DFT results

BaCuCrS3 (Cmcm); DFT-r2SCAN; shear modulus 39.9 GPa; Young's modulus 100 GPa; Poisson ratio 0.26; density 4.82 g/cm³; hydrostatic bulk modulus 68.3 GPa; universal anisotropy index 0.29
Sr3Pd7Sn2 (R-3m); DFT-r2SCAN; shear modulus 32.3 GPa; Young's modulus 86.2 GPa; Poisson ratio 0.33; density 8.24 g/cm³; hydrostatic bulk modulus 86.2 GPa; universal anisotropy index 0.43
YScNi10 (Pmmm); DFT-r2SCAN; shear modulus 81.7 GPa; Young's modulus 211 GPa; Poisson ratio 0.29; density 7.75 g/cm³; hydrostatic bulk modulus 170 GPa; universal anisotropy index 0.12
Fe3Rh4Zn (R-3m); DFT-r2SCAN; shear modulus 105 GPa; Young's modulus 270 GPa; Poisson ratio 0.29; density 10 g/cm³; hydrostatic bulk modulus 212 GPa; universal anisotropy index 0.24
LaCuSi (P63/mmc); r2SCAN+rVV10; shear modulus 49 GPa; Young's modulus 124 GPa
MgAg3ZnAl (Cmcm); DFT-r2SCAN; shear modulus 27.6 GPa; Young's modulus 75.4 GPa; Poisson ratio 0.36; density 7.36 g/cm³; hydrostatic bulk modulus 91.5 GPa; universal anisotropy index 6.6
YCo (R-3m); DFT-r2SCAN; shear modulus 26 GPa; Young's modulus 68 GPa
WCoP2 (P6_3/mmc); DFT-r2SCAN; shear modulus 136 GPa; Young's modulus 341 GPa; Poisson ratio 0.25; density 9.68 g/cm³; hydrostatic bulk modulus 229 GPa; universal anisotropy index 0.15
Pd4PtIn (Cmmm); DFT-r2SCAN; shear modulus 49.3 GPa; Young's modulus 136 GPa; Poisson ratio 0.37; density 13 g/cm³; hydrostatic bulk modulus 181 GPa; universal anisotropy index 1.6
Sr4Al6O12S (I-43m); DFT-r2SCAN; shear modulus 33 GPa; Young's modulus 87 GPa
CuSi2P3 (Cc); DFT-r2SCAN; shear modulus 66.3 GPa; Young's modulus 164 GPa; Poisson ratio 0.24; density 3.30 g/cm³; hydrostatic bulk modulus 105 GPa; universal anisotropy index 0.43
BaAg2SnGe (I4mm); DFT-r2SCAN; shear modulus 29.2 GPa; Young's modulus 75.2 GPa; Poisson ratio 0.29; density 7.24 g/cm³; hydrostatic bulk modulus 58.7 GPa; universal anisotropy index 0.22
SnAsSe (C2/m); r2SCAN+rVV10; shear modulus 13 GPa; Young's modulus 34 GPa
BaPt4GaGe (Cmmm); r2SCAN+rVV10; shear modulus 58 GPa; Young's modulus 156 GPa
Ag(NH3)Br (P2_1/m); r2SCAN+rVV10; shear modulus 7.7 GPa; Young's modulus 20.5 GPa; Poisson ratio 0.33; density 4.24 g/cm³; hydrostatic bulk modulus 19.5 GPa; universal anisotropy index 0.87
C6H6NO6P (P2_1); r2SCAN+rVV10; shear modulus 7.2 GPa; Young's modulus 19.0 GPa; Poisson ratio 0.31; density 1.87 g/cm³; hydrostatic bulk modulus 16.5 GPa; universal anisotropy index 0.87
Mg2In9Ga (P4/mmm); DFT-r2SCAN; shear modulus 6.9 GPa; Young's modulus 19.8 GPa; Poisson ratio 0.43; density 6.56 g/cm³; hydrostatic bulk modulus 44.9 GPa; universal anisotropy index 0.26
Mg2HfZr2 (I4/mmm); DFT-r2SCAN; shear modulus 40 GPa; Young's modulus 100 GPa
Sc3Mn2RhGe3 (Amm2); DFT-r2SCAN; shear modulus 68.7 GPa; Young's modulus 170 GPa; Poisson ratio 0.24; density 6.11 g/cm³; hydrostatic bulk modulus 107 GPa; universal anisotropy index 0.13
MgZrRhAl (F-43m); DFT-r2SCAN; shear modulus 60.3 GPa; Young's modulus 157 GPa; Poisson ratio 0.30; density 6.13 g/cm³; hydrostatic bulk modulus 133 GPa; universal anisotropy index 1.4
NbCo4Ir (F-43m); DFT-r2SCAN; shear modulus 92.2 GPa; Young's modulus 246 GPa; Poisson ratio 0.33; density 11.6 g/cm³; hydrostatic bulk modulus 244 GPa; universal anisotropy index 0.02
La3Mg2Pt2AuIn (Amm2); DFT-r2SCAN; shear modulus 27.2 GPa; Young's modulus 72.9 GPa; Poisson ratio 0.34; density 8.91 g/cm³; hydrostatic bulk modulus 75.7 GPa; universal anisotropy index 0.48
LaScPd2Ge2 (P-3m1); DFT-r2SCAN; shear modulus 51.7 GPa; Young's modulus 134 GPa; Poisson ratio 0.29; density 7.52 g/cm³; hydrostatic bulk modulus 105 GPa; universal anisotropy index 0.57
MgCdO2 (R-3m); DFT-r2SCAN; shear modulus 77.1 GPa; Young's modulus 198 GPa; Poisson ratio 0.29; density 6.27 g/cm³; hydrostatic bulk modulus 154 GPa; universal anisotropy index 0.10